DFT results

Fe₂Pd₈Pt (Immm) by r2SCAN -> Fermi-level DOS including spin-orbit effects 0.56 per eV per atom
Ba₄Au₃In (Pmm2) by r2SCAN -> Fermi-level DOS including spin-orbit effects 0.64 per eV per atom
Ti₄C₃Sb (P6₃/mmc) by r2SCAN -> Fermi-level DOS including spin-orbit effects 0.27 per eV per atom
Hf₃Se₄ (C2/m) by r2SCAN -> Fermi-level DOS including spin-orbit effects 0.44 per eV per atom
Mn₂Au₆Al (P4₂/mnm) by r2SCAN -> Fermi-level DOS including spin-orbit effects 0.25 per eV per atom
Sc₂CBi (P6₃/mmc) by r2SCAN -> Fermi-level DOS including spin-orbit effects 0.29 per eV per atom
Ta₅V₅Ga₆ (Pm) by r2SCAN -> Fermi-level DOS including spin-orbit effects 0.70 per eV per atom
ScHf5 (P-62m) by r2SCAN -> Fermi-level DOS including spin-orbit effects 0.59 per eV per atom, cohesive energy per atom with spin-orbit coupling (SOC) 5.69 eV atom⁻¹
Y₂Pd₄CuSb₃ (P4̄m2) by r2SCAN -> Fermi-level DOS including spin-orbit effects 0.46 per eV per atom
HfNiCu (Cmcm) by r2SCAN -> Fermi-level DOS including spin-orbit effects 0.47 per eV per atom, cohesive energy per atom with spin-orbit coupling (SOC) 5.21 eV atom⁻¹
Hf₅Sb (C2/m) by r2SCAN -> Fermi-level DOS including spin-orbit effects 0.76 per eV per atom
Ca₂TiPt₃Ge₄ (P4̄m2) by r2SCAN -> Fermi-level DOS including spin-orbit effects 0.40 per eV per atom
Ag₄Sb₃Se₈ (R3̄m) by r2SCAN+rVV10 -> Fermi-level DOS including spin-orbit effects 0.61 per eV per atom
AgAu5 (P-62m) by r2SCAN -> Fermi-level DOS including spin-orbit effects 0.29 per eV per atom
Y2Au3InAl4 (P-4m2) by r2SCAN -> Fermi-level DOS including spin-orbit effects 0.32 per eV per atom
Y₆SnSb₂ (P6̄2m) by r2SCAN+rVV10 -> Fermi-level DOS including spin-orbit effects 0.67 per eV per atom
Ti2CrNiIr2Al2 (P-4m2) by r2SCAN -> Fermi-level DOS including spin-orbit effects 0.50 per eV per atom, cohesive energy per atom with spin-orbit coupling (SOC) 5.46 eV atom⁻¹
SrAg₂GaSn (Imm2) by r2SCAN -> Fermi-level DOS including spin-orbit effects 0.49 per eV per atom
Ni₅ZnSb (P4/mmm) by r2SCAN -> Fermi-level DOS including spin-orbit effects 0.62 per eV per atom
Rh₄Cu₃Sb (I4/mmm) by r2SCAN -> Fermi-level DOS including spin-orbit effects 1.08 per eV per atom
EuAl2AmO6 (Imm2) by r2SCAN -> Fermi-level DOS including spin-orbit effects 0.65 per eV per atom
CaAuIn (P63/mmc) by r2SCAN -> Fermi-level DOS including spin-orbit effects 0.41 per eV per atom
Ba2Rh2Ir3B4 (Fmmm) by r2SCAN -> Fermi-level DOS including spin-orbit effects 0.34 per eV per atom
HoReB₄ (Pbam) by r2SCAN -> Fermi-level DOS including spin-orbit effects 0.24 per eV per atom